1. Hf$_{0.875}$V$_{0.125}$O$_2$ (space group P2$_1$/c), random alloy: r²SCAN mean magnitude of m$_s$(V) inside atomic spheres 0.82 μB
2. Ru$_{0.25}$Ge$_{0.75}$O$_2$ (space group P4$_2$/mnm), random alloy: r²SCAN mean magnitude of m$_s$(Ru) inside atomic spheres 1.03 μB
3. Ba$_2$Ta$_{11}$Nb$_4$O$_{32}$ (space group R$\bar{3}$), random alloy: r²SCAN mean magnitude of m$_s$(Nb) inside atomic spheres 0.10 μB
4. Ni$_{0.233}$Fe$_{0.767}$Al (space group Pm$\bar{3}$m), random alloy: r²SCAN (remark: The cell didn't keep the structure that is given, since it was strained by 5%, so its values are those of a distorted form) mean magnitude of m$_s$(Fe) inside atomic spheres 2.09 μB